PdSbAs [P2_13] | r²SCAN | ε′(633 nm) 8.5 | Im(ε) at 633 nm 35